Crystal & Space group & Theory & Remark & Result \\
\hline
rhombohedral MoS$_2$(0001) with a WC-type MoP(0001) overlayer & - & r2SCAN+rVV10 with HSE06 band edges & this method failed a lab check: a barrier's change between two metals on one substrate & electron barrier 0.51 eV; hole barrier 0.90 eV \\
ThPuTe$_6$ & No. 38 & r2SCAN+rVV10 & - & formation energy -1.04 eV per atom \\